Calculated properties

[PET-OMat-S+D3(BJ) (machine-learned potential)] SrMgAsI in R-3m: unit cell volume (hexagonal axes, 24 atoms) = 748.8 Å³, volume per atom = 31.20 Å³
[PBE] HfSnGe3SiN8 in Pm: unit cell volume = 191.7 Å³, number of formula units Z = 1
[r²SCAN] pyrargyrite (Ag3SbS3) in R3c: unit cell volume (hexagonal axes, 42 atoms) = 958.9 Å³, volume per atom = 22.83 Å³
[PBE] cubic ZrN: unit cell volume = 96.32 Å³, number of atoms in the cell = 8, volume per atom = 12.04 Å³
[r²SCAN] Hf2SbN in P63/mmc: unit cell volume = 134.6 Å³, number of formula units Z = 2, volume per atom = 16.83 Å³
[PBEsol] Al7InP8 in P-3m1: unit cell volume = 264.5 Å³, number of formula units Z = 1, volume per atom = 16.53 Å³
[r²SCAN] EuTh2As2 in Pnma: unit cell volume (20 atoms) = 563.4 Å³
[r2SCAN+rVV10] HfTiTe4 in P2/m: unit cell volume = 173.9 Å³, number of formula units Z = 1
[vdW-DF-C09] SbS in P-3m1: unit cell volume (Z = 6) = 299.4 Å³, volume per atom = 24.95 Å³
[PET-MAD-S 1.6 (machine-learned potential)] Sn7Si5 in C2: unit cell volume (Z = 2) = 680.9 Å³
[r²SCAN] ferroelectric BaAl2O4: unit cell volume (Z = 8) = 832.2 Å³
[PBEsol] Ti2N2F in I4/mmm: unit cell volume (10 atoms) = 103.4 Å³, volume per atom = 10.34 Å³
[MACE-MPA-0 (machine-learned potential)] NbRhAs2 in Pnma: unit cell volume = 260.2 Å³, number of formula units Z = 4
[r2SCAN+rVV10] rutile HfO2: unit cell volume (Z = 2) = 74.88 Å³
[LDA] 1T-PdSe2 in P-3m1: unit cell volume = 56.07 Å³, number of atoms in the cell = 3, volume per atom = 18.69 Å³
[r²SCAN] La3BiSe2 in P-3m1: unit cell volume (Z = 1) = 186.5 Å³